Computed values

When Rb3NaSe2 in Ibam is calculated with r²SCAN+rVV10, the electron mass (along a) is 0.28 m_e, the electron mass (along b) is 0.30 m_e and the electron mass (along c) is 0.31 m_e.

When Rb2SnSbH in P21/m is calculated with r²SCAN+rVV10, the electron mass (along b) is 0.092 m_e, the electron mass (at 13° from c) is 0.33 m_e and the electron mass (at 13° from the normal to the bc plane) is 1.9 m_e.